MnMoO4 [I-4] by r2SCAN+U+rVV10 => ⟨V_Bader⟩(Mn) 13.0 Å^3, ⟨V_Bader⟩(Mo) 11.5 Å^3, ⟨V_Bader⟩(O) 19.9 Å^3
tetragonal HgZnTe2 [I-42d] by strained cells' levels (r2SCAN, without spin-orbit coupling) => valence-band deformation potential 2.6 eV
tetragonal Ba3Sr9Al4O16F4 [P422] by r2SCAN => highest polar LO phonon frequency 808 cm⁻¹
monoclinic La3RuAg2 [P2/m] by r2SCAN => plasma frequency ωp 3.62 eV, root-mean-square Fermi velocity 4.01 ×10⁵ m/s, λ × ρ0 16.0 ×10⁻¹⁶ Ω m², smallest principal plasma frequency 3.46 eV, highest plasma frequency ωp in any direction 3.84 eV, ρλ along the most favorable axis 14.7 ×10⁻¹⁶ Ω m²
rhombohedral Na2CaBe2F8 [R-3m] by r2SCAN (remark: doubtful) => mh* (harmonic average over directions) 3.728 m0
tetragonal Cd4ZnSe5 [I-4], under biaxial strain of -2.4% in the (001) plane by HSE06 => V/N 27.2 Å^3/atom
amorphous Fe39Co31B20Al10 by r2SCAN (remark: a learned potential made the glass) => mass density (ρ) 7.17 g/cm^3
rhombohedral IrPt2Sn4 [R-3m] by r2SCAN => bulk modulus B 130 GPa